## Hf3CS3 (P21/m)
r²SCAN results
formation energy: -1.61 eV per atom

## triclinic Y2NpPuO8 (P-1)
r²SCAN+U results
formation energy: -3.56 eV per atom

## triclinic LaCu2InO5 (P1)
r²SCAN results
formation energy: -1.85 eV per atom

## cubic AuAg (Fd-3m)
rSCAN results
remark: doubtful: it includes the strain energy of another functional's geometry
formation energy: -0.05 eV per atom
lab value: Ag0.5Au0.5 (alloy, Fm-3m): formation enthalpy = -0.95 kcal/mol (solid solution)

## rhombohedral EuCu4As2 (R-3m)
r²SCAN results
formation energy: -0.44 eV per atom

## orthorhombic LaScC (Pmmn)
optB88-vdW results
formation energy: -0.39 eV per atom

## trigonal CsYMnI6 (P312)
r²SCAN+U+rVV10 results
formation energy: -1.37 eV per atom

## orthorhombic YAlO3
BLYP results
formation energy: -3.46 eV per atom
lab value: formation enthalpy = -1813.4 kJ/mol, or -3.7589 eV/atom (perovskite, 298 K)

## trigonal Hg6S4SeTe (P3m1)
PET-OMat-S (machine-learned potential) results
formation energy: -0.12 eV per atom

## cubic Laves phase HfZn2
r²SCAN results
formation energy: -0.29 eV per atom

## trigonal ordered GaP0.75Sb0.25 (P3m1)
SCAN results
remark: doubtful: it includes the strain energy of another functional's geometry
formation energy: -0.31 eV per atom

## cubic YWF6 (Fm-3m)
mBEEF results
formation energy: -2.97 eV per atom

## Ti2VZn (P4/mmm)
r²SCAN results
formation energy: -0.12 eV per atom

## monoclinic Tl2CeSb2S6 (C2/m)
r²SCAN+rVV10 results
formation energy: -0.80 eV per atom

## hexagonal YAuGe (P63mc)
r²SCAN results
formation energy: -0.92 eV per atom

## tetragonal LaMgFeAl2 (P4/mmm)
r²SCAN results
formation energy: -0.20 eV per atom

## monoclinic HfSn2S6 (C2/m)
PET-OMat-S (machine-learned potential) results
remark: doubtful: it includes the strain energy of another functional's geometry
formation energy: -0.74 eV per atom

## SrZrSe3 (Pnma)
r²SCAN+rVV10 results
formation energy: -1.90 eV per atom

## tetragonal Ag2GaBO4 (P42/mcm)
r²SCAN results
formation energy: -1.43 eV per atom

## Ac2MnO5 (Pnma)
r²SCAN results
formation energy: -3.13 eV per atom

## orthorhombic PdAl3 (Pnma)
r²SCAN results
formation energy: -0.48 eV per atom

## monoclinic ZrSe3 (P21/m)
r²SCAN+rVV10 results
formation energy: -1.24 eV per atom

## rhombohedral Hf2CrN (R-3m)
r²SCAN results
remark: doubtful: two programs disagree under PBEsol
formation energy: -0.73 eV per atom

## trigonal CaTa2Ru3 (P-3m1)
r²SCAN results
formation energy: -0.22 eV per atom